{"compound": "WMoS4", "space_group": "Cmm2", "method": "r2SCAN+rVV10", "exfoliation energy (E_exf) [meV Å⁻²]": 20.8, "exfoliation energy per atom [meV per atom]": 60, "exfoliation energy for a more favorable stacking order [meV Å⁻²]": 22.5}
{"compound": "monoclinic I2 Nb1 S2", "space_group": "C2/m", "method": "r2SCAN+rVV10", "exfoliation energy (E_exf) [meV Å⁻²]": 13.4, "exfoliation energy per atom [meV per atom]": 56, "ionization potential of the 2D sheet [eV]": 5.75}